Simulation summary

crystal & space group & functional & result \\
\hline
LiCoO2 & P63mc, No. 186 & PET-OMAD-S (machine-learned potential) & volume of the unit cell 63.85 Å³; number of formula units Z 2 \\
BiCl & C2/m, No. 12 & rev-vdW-DF2 & unit cell volume (Z = 8) 501.1 Å³ \\
Ti3S & I-4, No. 82 & r2SCAN & conventional cell volume 478.4 Å³; number of formula units Z 8 \\
NiAs-type SnCu & P63/mmc, No. 194 & SCAN & volume of the conventional unit cell 73.24 Å³; number of formula units Z 2; volume per atom 18.31 Å³ \\
Cu5TaO6 & C2/m, No. 12 & r²SCAN+U+rVV10 & unit cell volume 282.2 Å³; number of atoms in the cell 24 \\
MoAs & I41md & r²SCAN+rVV10 & volume of the unit cell (Z = 4) 128.5 Å³ \\
Pb5TeS4 & I4/m, No. 87 & r2SCAN & cell volume V 567.2 Å³; number of atoms in the cell 20 \\
MgCd4S5 & I-4m2 & BEEF-vdW & cell volume 517.5 Å³; number of formula units Z 2 \\
SnGe3Si6 & R3m, No. 160 & r2SCAN & unit cell volume (hexagonal axes, 30 atoms) 667.0 Å³ \\
MnFe4Ga & Cmmm, No. 65 & PBEsol & unit cell volume 131.2 Å³; number of formula units Z 2 \\
HfTi2N3 & I4/mmm, No. 139 & PBEsol & unit-cell volume (Z = 2) 121.4 Å³; volume per atom 10.12 Å³ \\
Mg3PtGa3Si2 & P-62m, No. 189 & r2SCAN & volume of the unit cell (9 atoms) 153.8 Å³ \\
InGa2Al2N5 & R3m, No. 160 & r2SCAN & unit cell volume (hexagonal axes) 354.4 Å³; number of formula units Z 3 \\
Cs4Ni3O6 & P-1 & r²SCAN+U & unit cell volume 261.6 Å³; number of formula units Z 1; volume per atom 20.12 Å³ \\
NbAu5 & Cmmm, No. 65 & optB88-vdW & unit cell volume 216.6 Å³; number of atoms in the cell 12 \\
Lu17Al6MoO36 & P1, No. 1 & r2SCAN & volume of the conventional unit cell (Z = 1) 737.4 Å³; volume per atom 12.29 Å³ \\